Simulation summary

At the r2SCAN+U level, the (110) face of cubic K2MnF6 (outermost layer 2 F, subsurface K2MnF2) shows an energy of occupied surface states above the valence band maximum of 0.35 eV and a direction-averaged surface stress (tensile positive) of 0.0 N/m.